CuCr$_{2}$Se$_{4}$ (copper chromium selenide) [Fd$\bar{3}$m, #227] by PBEsol -> unit cell volume 1070 Å³, number of atoms in the cell 56, volume per atom 19.11 Å³
K4CuAgAs2 [C2/m] by r2SCAN+rVV10 -> unit cell volume 447.8 Å³, number of atoms in the cell 16, volume per atom 27.99 Å³
Zr2Al [P-62m] by r²SCAN -> unit cell volume (Z = 3) 191.5 Å³
PtRhTe3 [R-3m] by r2SCAN+rVV10 -> unit cell volume (hexagonal axes) 706.8 Å³, number of formula units Z 6